Computed values

r2SCAN run on IrPSe [Pmn2_1], 193Ir Mössbauer parameters finished: Ir isomer shift relative to Ir metal = 0.06 mm/s
r²SCAN+rVV10 run on IrOF2 [Pca2_1], 193Ir Mössbauer parameters finished: Ir isomer shift relative to Ir metal = -1.45 mm/s
r2SCAN run on CrRh5Ir2 [I4/mmm], 193Ir Mössbauer spectrum finished: Ir isomer shift relative to Ir metal = 0.56 mm/s
r2SCAN run on Na4InIr3S8 [R-3m], 193Ir Mössbauer parameters finished: Ir isomer shift relative to Ir metal = -0.99 mm/s
r2SCAN run on ZrRuIr2 [P4/mmm], 193Ir Mössbauer parameters finished: Ir isomer shift relative to Ir metal = 0.95 mm/s
r2SCAN run on Y3IrPd2Sn3 [P-62m], 193Ir Mössbauer spectrum finished: Ir isomer shift relative to Ir metal = 0.15 mm/s
r2SCAN run on Zr4IrCu [I422], 193Ir Mössbauer parameters finished: Ir isomer shift relative to Ir metal = 2.44 mm/s
r2SCAN run on LaNiIrGe2 [P4/nmm], 193Ir Mössbauer parameters finished: Ir isomer shift relative to Ir metal = -0.47 mm/s